{"formula": "CeYSeS", "sg": "R3m", "xc": "r2SCAN meta-GGA", "energy above hull [meV/atom]": 0.0, "cohesive energy [eV/atom]": 5.60, "states at Fermi level [per eV per atom]": 0.54, "unenhanced Sommerfeld coefficient [mJ/(mol K²)]": 5.12, "density [g/cm³]": 5.85}
{"formula": "V₂Si₂O₇", "sg": "P-1", "xc": "r2SCAN+U", "isochoric heat capacity (50 K) [J/(mol K)]": 16, "isochoric heat capacity (100 K) [J/(mol K)]": 59, "isochoric heat capacity (200 K) [J/(mol K)]": 133, "isochoric heat capacity (298 K) [J/(mol K)]": 179, "isochoric heat capacity (600 K) [J/(mol K)]": 240, "isochoric heat capacity (1000 K) [J/(mol K)]": 261}
{"formula": "ordered NiGeTe₀.₅Se₀.₅", "sg": "P2₁", "xc": "PBEsol+DMFT", "electronic heat capacity coefficient γ [mJ/(mol K²)]": 1.998}
{"formula": "lanthanum tin arsenide (La₂SnAs₄)", "sg": "P-4m2", "xc": "r2SCAN+rVV10", "energy above hull [meV/atom]": 121, "cohesive energy [eV/atom]": 4.42, "states at Fermi level [per eV per atom]": 0.25, "unenhanced Sommerfeld coefficient [mJ/(mol K²)]": 4.13, "density [g/cm³]": 6.34, "formation energy with spin-orbit coupling [eV/atom]": -0.967}
{"formula": "TiHg2", "sg": "P-3m1", "xc": "r2SCAN, harmonic, at constant volume", "harmonic heat capacity at 298 K by r2SCAN [J/(mol K)]": 73.2}
{"formula": "Zr₂CBi", "sg": "R-3m", "xc": "r2SCAN meta-GGA", "energy above hull [meV/atom]": 48, "cohesive energy [eV/atom]": 6.03, "states at Fermi level [per eV per atom]": 0.49, "unenhanced Sommerfeld coefficient [mJ/(mol K²)]": 4.64, "density [g/cm³]": 8.80, "formation energy with spin-orbit coupling [eV/atom]": -0.699}
{"formula": "V₃Ir₂ intermetallic", "sg": "P4/mmm", "xc": "PBEsol+DMFT", "electronic heat capacity coefficient γ [mJ/(mol K²)]": 14.065}
{"formula": "Mg2Zn15Al2", "sg": "R-3m", "xc": "r2SCAN meta-GGA", "energy above hull [meV/atom]": 42, "cohesive energy [eV/atom]": 1.74, "states at Fermi level [per eV per atom]": 0.26, "unenhanced Sommerfeld coefficient [mJ/(mol K²)]": 11.6, "density [g/cm³]": 6.12}
{"formula": "Ti10VSb5", "sg": "I422", "xc": "r2SCAN meta-GGA", "energy above hull [meV/atom]": 3, "cohesive energy [eV/atom]": 4.53, "states at Fermi level [per eV per atom]": 0.80, "unenhanced Sommerfeld coefficient [mJ/(mol K²)]": 30.2, "density [g/cm³]": 6.49, "formation energy with spin-orbit coupling [eV/atom]": -0.512}
{"formula": "V2Mn", "sg": "I4/mmm", "xc": "PBEsol+DMFT", "electronic heat capacity coefficient γ [mJ/(mol K²)]": 4.053}
{"formula": "GeV4Te8", "sg": "F-43m", "xc": "r2SCAN+rVV10", "energy above hull [meV/atom]": 56, "cohesive energy [eV/atom]": 3.82, "states at Fermi level [per eV per atom]": 1.04, "unenhanced Sommerfeld coefficient [mJ/(mol K²)]": 32.0, "density [g/cm³]": 6.27, "formation energy with spin-orbit coupling [eV/atom]": -0.443}
{"formula": "lanthanum copper sulfide (La₂CuS₄)", "sg": "P2₁/c", "xc": "r2SCAN meta-GGA", "vibrational entropy (50 K) [J/(mol K)]": 31.5, "vibrational entropy (100 K) [J/(mol K)]": 86.8, "vibrational entropy (200 K) [J/(mol K)]": 176.4, "vibrational entropy (298 K) [J/(mol K)]": 238.7, "vibrational entropy (600 K) [J/(mol K)]": 355.6, "vibrational entropy (1000 K) [J/(mol K)]": 443.8}
{"formula": "Mg5MnPt6", "sg": "Immm", "xc": "r2SCAN meta-GGA", "energy above hull [meV/atom]": 12, "cohesive energy [eV/atom]": 4.70, "states at Fermi level [per eV per atom]": 0.22, "unenhanced Sommerfeld coefficient [mJ/(mol K²)]": 6.2, "density [g/cm³]": 12.13, "formation energy with spin-orbit coupling [eV/atom]": -0.837}
{"formula": "omega-Zr", "xc": "r2SCAN meta-GGA", "energy above hull [meV/atom]": 0.0, "cohesive energy [eV/atom]": 5.69, "states at Fermi level [per eV per atom]": 0.87, "unenhanced Sommerfeld coefficient [mJ/(mol K²)]": 2.04, "density [g/cm³]": 6.55, "experiment": "density 6.59 g/cm³ (ω); Zr (P63/mmc): cohesive energy 611 kJ/mol (298 K); Zr (hex, P63/mmc): Sommerfeld coefficient 2.8 mJ/(mol K²)"}
{"formula": "ordered MgSe₀.₇₅S₀.₂₅", "sg": "Pm-3m", "xc": "r2SCAN meta-GGA", "vibrational entropy (50 K) [J/(mol K)]": 4.6, "vibrational entropy (100 K) [J/(mol K)]": 18.8, "vibrational entropy (200 K) [J/(mol K)]": 44.8, "vibrational entropy (298 K) [J/(mol K)]": 62.8, "vibrational entropy (600 K) [J/(mol K)]": 96.4, "vibrational entropy (1000 K) [J/(mol K)]": 121.6}
{"formula": "Mg₈RuPd₂ intermetallic", "sg": "Immm", "xc": "r2SCAN meta-GGA", "energy above hull [meV/atom]": 53, "cohesive energy [eV/atom]": 2.85, "states at Fermi level [per eV per atom]": 0.41, "unenhanced Sommerfeld coefficient [mJ/(mol K²)]": 10.8, "density [g/cm³]": 4.24}